DFT results

r2SCAN + SOC run on Nb2Mn3Ge (R-3m) finished: orbital moments (spins along a, Nb) = -0.002 μB
r2SCAN run on BaCa3Pd8 (P3m1) finished: volume = 19.6 Å³ per atom
r2SCAN+rVV10 with HSE06 band edges run on Ir(111)/ScN(100) (remark: this method failed a lab check: a barrier's change between two metals on one substrate) finished: electron barrier = 0.102 eV, hole barrier = 0.822 eV
r2SCAN+rVV10 with HSE06 band edges run on Ge2SeS (P21/m), N on S's site (remark: further charges may be stable) finished: transition level above valence band (0/-1) = 0.24 eV, transition level below conduction band (0/-1) = 1.30 eV
BLYP run on Ti3MoSi4 (Cmc21) (remark: doubtful: it includes the strain energy of another functional's geometry) finished: formation energy = -0.39 eV per atom
r2SCAN run on La5V3O7Se6 (Pmmn) finished: magnetic moment = 0.19 μB per atom
HSE06 run on YSc4Sb5 (Immm) finished: calculated band gap = 0.00 eV
r2SCAN + SOC run on Co2Ni3 (Fdd2) finished: orbital moments (spins along a, Co) = 0.071 μB, orbital moments (spins along b, Co) = 0.075 μB